Calculated properties

Cu2O2F (I4/mmm) by r²SCAN -> reflectance dip wavelength 400 nm, reflectance at the local minimum of the reflection spectrum 19 %
Zr2Pd2Ag (P4/mbm) by r²SCAN -> zirconium electric field gradient (Vzz) -5.12 ×10²¹ V/m², electric field gradient asymmetry η at the zirconium nucleus 0.52, size of the Zr NMR quadrupolar coupling CQ 21.8 MHz, highest pure quadrupole resonance frequency of zirconium 6.24 MHz, palladium electric field gradient (Vzz) 9.45 ×10²¹ V/m², electric field gradient asymmetry η at the palladium nucleus 0.28
Ca2MgSbN (P4/mmm) by r²SCAN -> calcium electric field gradient (Vzz) -7.27 ×10²¹ V/m², electric field gradient asymmetry η at the calcium nucleus 0.11, size of the Ca NMR quadrupolar coupling CQ 7.17 MHz, highest pure quadrupole resonance frequency of calcium 1.53 MHz, magnesium electric field gradient (Vzz) -4.97 ×10²¹ V/m², electric field gradient asymmetry η at the magnesium nucleus 0.00
PtS (P42/mmc), electrons by PBEsol on HSE06 bands + SOC (remark: Along at least one direction, the mobility isn't converged) -> drift mobility at room temperature 410 cm² V⁻¹ s⁻¹, weighted mobility μw at room temperature 410 cm² V⁻¹ s⁻¹, diffusion constant at room temperature 11 cm²/s, transport relaxation time τ at room temperature 83 fs, conductivity effective mass at room temperature 0.36 m0, total density-of-states effective mass at room temperature 1.0 m0
Sr2TbAlSe5 (Cmc21) by r²SCAN+rVV10 -> E_form -1.98 eV atom⁻¹
V5Ga (Cmmm) by HSE -> lowest optical-branch frequency at the BZ center (negative for an imaginary mode) 142.5 cm^-1
film of Cu2O(110) [Pn-3m] on CdZnTe2(001) [P-4m2] [zincblende (100)] by r²SCAN+rVV10 -> d_min (film–substrate) 1.94 Å
RePd6Au2 (C2/m) by PBEsol+SOC -> electronic DOS in a window of about ±0.2 eV centered on the Fermi energy 1.099 states/eV per atom
Mn2CoAl (F-43m) by r²SCAN -> mean atomic volume 12.9 Å^3/atom
NbRu3Al2 (P4/mmm) by r²SCAN -> bulk modulus K 231 GPa
ScPt6In (P4/mmm) by DFT-LDA -> theoretical band gap 0.00 eV
Fe2Co (Cmcm) by r²SCAN -> C44 73.1 GPa, C55 149 GPa, C66 126 GPa
Ba2Pt2Au (Immm) by r²SCAN -> C11 116 GPa, C12 67.0 GPa, C13 42.8 GPa, C22 119 GPa, C23 44.4 GPa, C33 96.6 GPa
LaHgGa2Al4 (P4/mmm) by r²SCAN (remark: without LO-TO splitting) -> highest optical phonon frequency at Γ 314 cm^-1
MgRh2Sn (Fm-3m) by r²SCAN -> Mg–Rh nearest-neighbor distance 2.72 Å, Rh–Sn nearest-neighbor distance 2.72 Å
Y2Pd4CuSb3 (P-4m2) by r²SCAN -> n(Y 4d) per atom summed over filled states 2.0, occupied Y 4d band center relative to the Fermi level -2.37 eV, n(Pd 4d) per atom summed over filled states 9.4, occupied Pd 4d band center relative to the Fermi level -3.52 eV, n(Cu 3d) per atom summed over filled states 9.8, occupied Cu 3d band center relative to the Fermi level -2.46 eV
CaPd2GeSi (P4/nmm) by MACE-MPA-0 (machine-learned potential) -> mean atomic volume 18.5 Å^3/atom
TlBa2ReN4 (P21/m) by r²SCAN -> ΔE(VB1–VB2) 0.00 eV
SrDy2CuO5 (Pnma) by r²SCAN+U -> size of the Cu NMR quadrupolar coupling CQ 72.1 MHz, highest pure quadrupole resonance frequency of copper 36.1 MHz
CuAg2SnTe4 (I-42m) by GGA-PBEsol -> lowest optical-branch frequency at the BZ center (negative for an imaginary mode) 43.30 cm^-1
Cu2NiTeO6 (I212121) by HSE -> theoretical band gap 3.04 eV
YVSe2S2 (P-1) by r²SCAN+rVV10 -> ΔE_hull 134 meV atom⁻¹, E_coh 4.82 eV atom⁻¹, crystal density 3.91 g/cm³
Si13C12N (R3) by r²SCAN -> width of the transparency window above the lowest plasmon 1.71 eV, width of the hyperbolic energy window 0.00 eV, C* value in CIELAB colour space 11, CIELAB lightness 43, CIELAB a* -2, CIELAB b* -11
Pd6AuZn5 (Immm) by r²SCAN -> 450 nm reflectance 52 %, 550 nm reflectance 54 %, 633 nm reflectance 62 %, 650 nm reflectance 62 %